DFT results

Q: What does hybrid DFT (HSE06) give for CaCoF6 (space group R-3m) (on the lattice of BaCoF6)?
A: The lowest optical phonon at the zone centre (negative if imaginary) is -149.0 cm⁻¹.

Task: estimate the hybrid DFT (HSE06) result for Ga2AgTi3 (space group P4/mmm, tetragonal).
Answer: lowest optical phonon at the zone centre (negative if imaginary) 86.42 cm⁻¹